Calculated properties

Calculations on orthorhombic SnPb3SSe2Te (Pmmm) with PET-OMat-S (machine-learned potential) yield a volume of the conventional unit cell (Z = 1) of 240.2 Å³ and a volume per atom of 30.03 Å³.
Calculations on orthorhombic GaAlPBi (Pmm2) with DFT (LDA) yield a volume of the conventional unit cell of 100.9 Å³, a number of atoms in the cell of 4 and a volume per atom of 25.21 Å³.
Calculations on trigonal Ba2Cu (P-3m1) with HISS+SOC yield a volume of the conventional unit cell of 153.1 Å³ and a number of atoms in the cell of 3.
With DFT (PBEsol), we obtain for Sc3CoIn2 (P4/mmm) a volume of the conventional unit cell (Z = 1) of 116.0 Å³.
With r²SCAN+rVV10, we obtain for SrSnSe3 (P63mc) a volume of the conventional unit cell (Z = 2) of 290.7 Å³.
With GFN1-xTB (tight binding), we obtain for In4P2AsSb (Pmm2) a volume of the conventional unit cell of 228.7 Å³, a number of formula units Z of 1 and a volume per atom of 28.59 Å³.
Calculations on monoclinic ScBiSb2Se2Te4 (Pm) with r²SCAN+D3(BJ) yield a volume of the conventional unit cell of 308.9 Å³ and a number of atoms in the cell of 10.
Calculations on rhombohedral LiAgPb2I6 (R3) with hybrid DFT (HSE06) yield a volume of the conventional unit cell (hexagonal axes) of 1152 Å³, a number of formula units Z of 3 and a volume per atom of 38.40 Å³.
With r²SCAN+D3(BJ)-ATM+SOC, we obtain for orthorhombic Cs2SnBrCl3I2 (Fmm2) a volume of the conventional unit cell of 1317 Å³ and a number of formula units Z of 4.
With DFT (r2SCAN), we obtain for orthorhombic GaAsO4 (C222_1) a volume of the conventional unit cell (24 atoms) of 355.2 Å³.
With DFT (r2SCAN), we obtain for orthorhombic Sr2Zn2TiN4 (Aea2) a volume of the conventional unit cell (Z = 4) of 511.2 Å³.
With DFT (PBEsol), we obtain for tetragonal TiRhAg2 (I4/mmm) a volume of the conventional unit cell of 122.2 Å³ and a number of formula units Z of 2.
Calculations on cubic Ag2S (Fm-3m) with DFT (r2SCAN) yield a volume of the conventional unit cell of 237.0 Å³ and a number of formula units Z of 4.
With DFT (r2SCAN), we obtain for cubic AuGa2 (Fm-3m) a volume of the conventional unit cell (12 atoms) of 227.8 Å³.
Calculations on wurtzite GaSb with SCAN yield a volume of the conventional unit cell of 114.6 Å³ and a number of atoms in the cell of 4.
With PET-OMAD-S (machine-learned potential), we obtain for rhombohedral Sr7CaRu4Ga4 (R3m) a volume of the conventional unit cell (hexagonal axes, 48 atoms) of 1486 Å³ and a volume per atom of 30.96 Å³.
Calculations on tetragonal SnSiO4 (I-4) with DFT (r2SCAN) yield a volume of the conventional unit cell of 214.3 Å³ and a number of formula units Z of 2.
Calculations on cubic Ni4SiGeO8 (F-43m) with DFT (PBE) yield a volume of the conventional unit cell of 555.5 Å³ and a number of formula units Z of 4.
With DFT (PBEsol), we obtain for tetragonal BaMgAl3 (I-4m2) a volume of the conventional unit cell of 244.3 Å³, a number of formula units Z of 2 and a volume per atom of 24.43 Å³.
With PET-OMat-S (machine-learned potential), we obtain for trigonal Hf2NiCu3AlGa (P3m1) a volume of the conventional unit cell of 239.7 Å³ and a number of formula units Z of 2.
With OFR2, we obtain for cubic Lu3PbC (Pm-3m) a volume of the conventional unit cell of 105.5 Å³, a number of formula units Z of 1 and a volume per atom of 21.10 Å³.
Calculations on orthorhombic CH4N2O (Pnma) with CHGNet 0.3.0+D3(BJ) (machine-learned potential) yield a volume of the conventional unit cell of 254.1 Å³ and a number of atoms in the cell of 32.
Calculations on rhombohedral HfMoC2 (R-3m) with DFT (r2SCAN) yield a volume of the conventional unit cell (hexagonal axes) of 135.2 Å³ and a number of atoms in the cell of 12.
With DFT (r2SCAN), we obtain for cubic Ge3N4 (I-43d) a volume of the conventional unit cell (Z = 4) of 315.2 Å³ and a volume per atom of 11.26 Å³.
With DFT (PBEsol), we obtain for WO3 (Pm-3m) a volume of the conventional unit cell of 55.36 Å³ and a number of formula units Z of 1.
With MACE-MPA-0 (machine-learned potential), we obtain for orthorhombic Fe2PdNi9 (Cmmm) a volume of the conventional unit cell (24 atoms) of 276.0 Å³.
With DFT (PBE), we obtain for hexagonal Co5B2Si2 (P6_3/mmc) a volume of the conventional unit cell of 187.9 Å³ and a number of atoms in the cell of 18.
Calculations on cubic Cs2NaGaH6 (Fm-3m) with PET-MAD-S 1.6+D3(BJ) (machine-learned potential) yield a volume of the conventional unit cell (40 atoms) of 625.0 Å³.
Calculations on orthorhombic YIrGa (Pnma) with DFT (r2SCAN) yield a volume of the conventional unit cell (12 atoms) of 227.5 Å³.
With DFT (LDA), we obtain for orthorhombic La4CdNiO4 (Cmmm) a volume of the conventional unit cell (Z = 2) of 406.2 Å³.
With DFT (r2SCAN), we obtain for trigonal Mg3TaO5 (P3) a volume of the conventional unit cell of 557.3 Å³ and a number of formula units Z of 6.
Calculations on NbTaWMo (Cmm2) with SG4 yield a volume of the conventional unit cell (8 atoms) of 131.4 Å³ and a volume per atom of 16.43 Å³.